Simulation summary

Compound	Functional	Conventional cell volume (Z = 2) [Å³]
stannite-type Cu₂HgSnTe₄	r2SCAN+rVV10	475.7